First-principles data

compound, space group, system, method, remark, result
Fe5Ga, P4/mmm, on the lattice of Fe5Si, PBEsol, doubtful: it relaxed to a cell whose proportions differ from the given one's by over 8%, elastic constant C13 199.6 GPa; elastic constant C33 311.9 GPa; elastic constant C44 152.1 GPa; largest spin moment on one atom 2.099 μB; Poisson's ratio (Hill average) 0.301
Mg₂Pd₆BAs, "P-1, no. 2", -, r²SCAN, -, plasma frequency 3.82 eV; rms Fermi velocity 5.00 ×10⁵ m/s; resistivity times mean free path 18.4 ×10⁻¹⁶ Ω m²; lowest plasma frequency 3.13 eV; highest plasma frequency 4.47 eV; resistivity times mean free path along best axis 13.8 ×10⁻¹⁶ Ω m²
Mg4ZnO5, C2/m, at 300 K, r²SCAN, -, cubic forces at classical thermal displacements percent of harmonic 14; four phonon percent of heat carrying phonons scattering 8; tunnelling percent of conductivity 5
Sc4GeO8, C2/m, -, r²SCAN, doubtful, hole mass (harmonic mean over directions) 6.696 m_e
GaSF, "Pnnm, no. 58", -, r²SCAN+rVV10 shifted to the HSE06 gap, -, onset of direct absorption at 1 per μm 4.54 eV; theoretical onset above band gap 0.12 eV; onset of direct absorption at 10 per μm 5.20 eV; direct absorption at 589 nm 0.00 per μm; efficiency of an ideal solar cell 0.5 μm thick by direct absorption 0.0 %
CsHgNiCl6, C2, -, HSE06, -, theoretical band gap 0.77 eV
BaVF₆, "R-3m, no. 166", -, MACE-MPA-0 (machine-learned potential), doubtful: the cell is unstable against strain in DFT, elastic constant C44 15.74 GPa; Poisson's ratio (Hill average) 0.324; longitudinal speed of sound in a polycrystal 4.017 km/s; transverse speed of sound in a polycrystal 2.049 km/s; elastic Debye temperature 276.1 K
Zr₂Ir₂In, "P4/mbm, no. 127", -, r²SCAN, -, nearest neighbours (Zr–Ir) 2.73 Å; nearest neighbours (Ir–In) 3.01 Å
EuRhIn, "Pnma, no. 62", -, r²SCAN, -, mean Bader charge (Eu) 1.25 e; mean Bader charge (Rh) -1.29 e; mean Bader charge (In) 0.05 e
Ti8GaGe2, C2/m, -, r²SCAN, -, log moment slope with log volume 3.28; hydrostatic bulk modulus 108 GPa
LiRhTiO₄, "Imma, no. 74", -, HSE06, -, theoretical band gap 2.76 eV
K₂ThMo₃O₁₂, "C2/c, no. 15", -, r²SCAN, -, mean Bader basin volume (K) 19.8 Å³; mean Bader basin volume (Th) 17.4 Å³; mean Bader basin volume (Mo) 10.0 Å³; mean Bader basin volume (O) 16.4 Å³
triclinic samarium borate, -, -, r²SCAN, -, elastic constant (C11) 256 GPa; elastic constant (C12) 91.3 GPa; elastic constant (C13) 74.9 GPa; elastic constant (C22) 245 GPa; elastic constant (C23) 51.7 GPa; elastic constant (C33) 241 GPa
C₁₈H₂₈CuF₂N₄O₆, "P-1, no. 2", -, r²SCAN+rVV10, -, site moments (Cu) 0.64 μB
Fm-3m K2Se(110) on F-43m BP(110), -, -, r²SCAN+rVV10 with HSE06 band edges, -, valence offset (film less substrate) -1.28 eV; conduction offset (film less substrate) -0.27 eV
InSb (100) [F-43m]/HgCdTe₂ (001) [P-4m2] [zincblende (100)] interface, -, -, r²SCAN+rVV10, -, shortest distance across 2.76 Å